First-principles data

With PET-OMAD-S+D3(BJ) (machine-learned potential), we obtain for HRhS2 [Pmn21] a volume of the conventional unit cell of 116.0 Å³ and a number of atoms in the cell of 8.

Calculations on Y5Sn3 [P63/mcm] with optB86b-vdW yield a volume of the conventional unit cell (Z = 2) of 447.4 Å³.

Calculations on Cd4SSe2Te [P4mm, #99] with PET-MAD-S 1.6 (machine-learned potential) yield a volume of the conventional unit cell of 191.5 Å³ and a number of formula units Z of 1.

Calculations on AgAsPPr [P21/m, #11] with r2SCAN+rVV10 yield a volume of the conventional unit cell (Z = 4) of 343.0 Å³.

With PBEsol, we obtain for wurtzite mercury selenide a volume of the conventional unit cell of 115.8 Å³ and a number of atoms in the cell of 4.

Calculations on As3Ga6P2Sb [Cm, #8] with GFN1-xTB (tight binding) yield a volume of the conventional unit cell (Z = 2) of 581.0 Å³.

With PBE+U, we obtain for CoO6PtSm2 [P21/c, #14] a volume of the conventional unit cell (Z = 2) of 245.2 Å³ and a volume per atom of 12.26 Å³.

Calculations on NiAs-type MgTe [P63/mmc] with LDA yield a volume of the conventional unit cell (Z = 2) of 102.5 Å³.